Computed values

Formula	Space group	Method	Result
ordered Cs0.5K1.5SiAs2	Pmma, orthorhombic	r2SCAN+rVV10	conventional cell volume 668.4 Å³; number of atoms in the cell 20
full-Heusler Cu2MnIn	-	RPBE	unit cell volume 248.6 Å³; number of formula units Z 4; volume per atom 15.54 Å³
ordered PbS0.25Se0.5Te0.25	R3m, rhombohedral	AM05	cell volume V (hexagonal axes, 24 atoms) 921.7 Å³
zinc blende boron phosphide	F-43m, cubic	DFT-LDA	unit cell volume 91.05 Å³; number of formula units Z 4
CsKUBr6	F-43m, cubic	GGA-PBEsol	cell volume 1288 Å³; number of formula units Z 4
Pd6AlCd	P4/mmm	mBEEF	volume of the conventional unit cell 120.5 Å³; number of formula units Z 1; volume per atom 15.06 Å³
AgMn5Br12	C2/m, monoclinic	r2SCAN+U+rVV10	unit-cell volume 968.0 Å³; number of formula units Z 2
GdCoB2	Cc	r2SCAN meta-GGA	cell volume 218.5 Å³; number of atoms in the cell 16
Sc2AgGa	Fm-3m, cubic	PET-MAD-S 1.6 (machine-learned potential)	conventional cell volume (16 atoms) 308.8 Å³; volume per atom 19.30 Å³
CsHg3As2	P-3m1	r2SCAN meta-GGA	unit-cell volume (6 atoms) 190.6 Å³
SrMgIn3	I-4m2	MACE-MPA-0 (machine-learned potential)	unit cell volume (Z = 2) 287.0 Å³
marcasite ruthenium diphosphide	-	HSE06 hybrid DFT	unit cell volume (Z = 2) 85.62 Å³; volume per atom 14.27 Å³
Mn3As4	C2/m, monoclinic	r2SCAN meta-GGA	conventional cell volume 253.1 Å³; number of atoms in the cell 14; volume per atom 18.08 Å³
layered perovskite strontium pyroniobate	Cmc21, orthorhombic	HSEsol	cell volume V (Z = 4) 594.4 Å³; volume per atom 13.51 Å³
ilmenite-type lithium metaarsenate	-	SCAN	cell volume V (hexagonal axes, Z = 6) 282.7 Å³
Cu2HgSnS2Se2	C2	PET-OMat-S (machine-learned potential)	volume of the conventional unit cell (Z = 2) 378.2 Å³
VTaNbN3	P3m1, trigonal	r2SCAN meta-GGA	unit cell volume (Z = 1) 60.45 Å³; volume per atom 10.07 Å³
SrMg2Sb2	P-3m1, trigonal	r2SCAN meta-GGA	cell volume 152.2 Å³; number of formula units Z 1
Cu3NiO5	P-1, triclinic	r2SCAN+U	cell volume 185.2 Å³; number of formula units Z 2; volume per atom 10.29 Å³
InCrO2	R-3m, rhombohedral	MACE-MPA-0 (machine-learned potential)	unit cell volume (hexagonal axes, Z = 3) 161.4 Å³
TlB2F7	R-3m, rhombohedral	r2SCAN0	volume of the conventional unit cell (hexagonal axes) 458.7 Å³; number of atoms in the cell 30
CaPt2B2C	I4/mmm, tetragonal	r2SCAN+rVV10	unit cell volume (Z = 2) 153.9 Å³; volume per atom 12.82 Å³
SrRuSi3	I4mm, tetragonal	PET-OMAD-S (machine-learned potential)	unit cell volume 177.5 Å³; number of atoms in the cell 10
NaSrI2Br	P21/m, monoclinic	r2SCAN+rVV10	volume of the conventional unit cell (Z = 2) 389.1 Å³; volume per atom 38.91 Å³